Simulation summary

r²SCAN+rVV10 predicts that the calcium mercury cadmium sulfide Ca2HgCdS4 (I-42m, tetragonal) has a density of 3.88 g/cm³, an energy above competing phases of 218 meV/atom and a cohesive energy of 3.63 eV/atom.
DFT (r2SCAN) gives the holmium nickel silicide HoNi2Si3 (I4/mmm, tetragonal) a density of 6.84 g/cm³, an energy above competing phases of 37 meV/atom and a states at Fermi level of 0.43 per eV per atom.
DFT (r2SCAN) gives ThMnSiH (P4/nmm, tetragonal) a density of 8.26 g/cm³, an energy above competing phases of -19 meV/atom, a cohesive energy of 4.67 eV/atom and a states at Fermi level of 0.27 per eV per atom.
DFT (r2SCAN) predicts that Cs2K2LiInSn3 (Cc, monoclinic) has a density of 3.74 g/cm³, an energy above competing phases of 9 meV/atom and a cohesive energy of 2.22 eV/atom.
r²SCAN+rVV10 predicts that Si-doped Al2O3 glass (19 cation % Si) (remark: a learned potential made the glass) has a density of 3.01 g/cm³.
DFT (r2SCAN) predicts that TiNb3C4 (Cmmm) has a density of 7.08 g/cm³, an energy above competing phases of 2 meV/atom, a cohesive energy of 7.54 eV/atom and a states at Fermi level of 0.36 per eV per atom.
DFT (r2SCAN) predicts that CaLaSe2 (P4/mmm) has a density of 5.091 g/cm³, a mean distance to the nearest neighbour of 3.014 Å, a lattice constant a of 4.262 Å, a lattice constant c of 6.050 Å and a mean distance from the La site to its 6 nearest neighbours of 3.018 Å.
DFT (r2SCAN) predicts that Co9Cu2Pd (Immm) has a density of 9.277 g/cm³, a mean distance to the nearest neighbour of 2.477 Å, a lattice constant a of 3.590 Å, a lattice constant b of 7.064 Å, a lattice constant c of 10.79 Å and a mean distance from Pd to its 12 nearest neighbours of 2.559 Å.
DFT-PBEsol predicts that intermetallic FePt6Zn (P4/mmm, tetragonal) has a density of 18.60 g/cm³, a mean distance to the nearest neighbour of 2.716 Å, a lattice constant a of 3.867 Å, a lattice constant c of 7.712 Å and a mean distance from the Pt site to its 12 nearest neighbours of 2.732 Å.
r²SCAN+rVV10 predicts that In-Al-Sn-O glass (cation ratio In:Al:Sn = 50:27:23) (remark: a learned potential made the glass) has a density of 5.99 g/cm³.
DFT (r2SCAN) gives the scandium tin nitride Sc6Sn2N (Fm-3m, cubic) a density of 4.78 g/cm³, an energy above competing phases of 35 meV/atom, a cohesive energy of 4.85 eV/atom and a states at Fermi level of 0.61 per eV per atom.
r²SCAN+rVV10 predicts that Si-B-O glass (cation ratio Si:B = 52:48) (remark: a learned potential made the glass) has a density of 2.037 g/cm³, a Young's modulus of 37.415 GPa, a mean coordination of the cations of 3.509, a mean bond length of 1.517 Å and a formation energy of -2.760 eV/atom.
rev-vdW-DF2 predicts that the gold silicide AuSi2 (Pbca, orthorhombic) has a density of 7.85 g/cm³, an energy above competing phases of 91 meV/atom and a states at Fermi level of 0.28 per eV per atom.
DFT (r2SCAN) gives the sodium molybdenum oxide NaMo2O5 (P-1, triclinic) a density of 5.15 g/cm³, an energy above competing phases of 144 meV/atom, a cohesive energy of 5.34 eV/atom and a states at Fermi level of 0.20 per eV per atom.
DFT (r2SCAN) gives La2Sc2AlN5 (R3m) a density of 5.776 g/cm³, a mean distance to the nearest neighbour of 2.335 Å, a lattice constant a of 3.340 Å, a lattice constant c of 41.49 Å and a mean distance from the La site to its 6 nearest neighbours of 2.533 Å.
DFT (r2SCAN) gives MgIn2Se4 (I422) a density of 5.110 g/cm³, a mean distance to the nearest neighbour of 2.685 Å, a lattice constant a of 7.458 Å, a lattice constant c of 6.658 Å and a mean distance from the Mg site to its 8 nearest neighbours of 3.182 Å.
r²SCAN+rVV10 predicts that the magnesium zinc phosphide Mg2ZnP2 (P3m1, trigonal) has a density of 3.22 g/cm³, an energy above competing phases of 12 meV/atom and a cohesive energy of 3.12 eV/atom.
r²SCAN+rVV10 predicts that ordered Sc2Te2.5S0.5 (C2/m, monoclinic) has a density of 5.11 g/cm³, an energy above competing phases of 108 meV/atom, a cohesive energy of 4.71 eV/atom and a states at Fermi level of 0.19 per eV per atom.
In the lab, CaSnO3 (Pnma) shows a density of 5.572 g/cm³ (perovskite type, X-ray cell volume). DFT (r2SCAN) gives orthorhombic calcium stannate a density of 5.55 g/cm³, an energy above competing phases of -24 meV/atom and a cohesive energy of 5.27 eV/atom.
DFT (r2SCAN) gives Zn2ZrGeN4 (Pc) a density of 6.14 g/cm³, an energy above competing phases of 18 meV/atom and a cohesive energy of 4.67 eV/atom.
optB86b-vdW predicts that intermetallic PdPb3Bi2 (P4/nmm, tetragonal) has a density of 11.47 g/cm³, an energy above competing phases of 20 meV/atom and a states at Fermi level of 0.48 per eV per atom.
r²SCAN+rVV10 gives Al-Ti-Si-O glass (cation ratio Al:Ti:Si = 68:20:12) (remark: a learned potential made the glass) a density of 3.26 g/cm³.
DFT (r2SCAN) predicts that the titanium molybdenum antimonide TiMoSb (I4/mmm, tetragonal) has a density of 7.75 g/cm³, an energy above competing phases of 260 meV/atom, a cohesive energy of 4.40 eV/atom and a states at Fermi level of 0.69 per eV per atom.
DFT (r2SCAN) predicts that Co2Fe2Hf glass (remark: a learned potential made the glass; some cells are partly ordered) has a density of 10.2 g/cm³.
DFT (r2SCAN) gives LiSrLa3ZnSb2O12 (P1) a density of 6.54 g/cm³, an energy above competing phases of 0 meV/atom and a cohesive energy of 5.50 eV/atom.
DFT (r2SCAN) gives iron-nickel-boron glass (53 at.% Fe, 31 at.% Ni and 16 at.% B) (remark: a learned potential made the glass) a density of 7.798 g/cm³, a mean coordination of 12.22, a mean bond length of 2.462 Å and a formation energy of 0.009 eV/atom.
r²SCAN+rVV10 gives amorphous Hf94Si6 oxynitride with 40% N (remark: a learned potential made the glass) a density of 9.635 g/cm³, a Young's modulus of 158.807 GPa, a mean coordination of the cations of 5.872, a mean bond length of 2.113 Å and a formation energy of -2.835 eV/atom.
DFT (r2SCAN) gives the lutetium tin selenide Lu3SnSe2 (Immm, orthorhombic) a density of 9.04 g/cm³, an energy above competing phases of 43 meV/atom, a cohesive energy of 5.01 eV/atom and a states at Fermi level of 0.27 per eV per atom.
DFT (r2SCAN) predicts that CaAg2SiSe4 (I-42m, tetragonal) has a density of 5.149 g/cm³, a mean distance to the nearest neighbour of 2.480 Å, a lattice constant a of 7.255 Å, a lattice constant c of 7.351 Å and a mean distance from the Ca site to its 8 nearest neighbours of 3.266 Å.
DFT (r2SCAN) gives the calcium aluminum phosphide CaAl5P3 (P2_1/m, monoclinic) a density of 2.42 g/cm³, an energy above competing phases of 71 meV/atom, a cohesive energy of 3.96 eV/atom and a states at Fermi level of 0.16 per eV per atom.
r²SCAN+rVV10 gives the calcium cadmium fluoride CaCdF4 (P4/mmm, tetragonal) a density of 4.84 g/cm³, an energy above competing phases of 3 meV/atom and a cohesive energy of 4.59 eV/atom.
r²SCAN+U predicts that the potassium sodium nickel fluoride K2NaNiF6 (I4/mmm, tetragonal) (remark: elastically unstable) has a density of 3.35 g/cm³.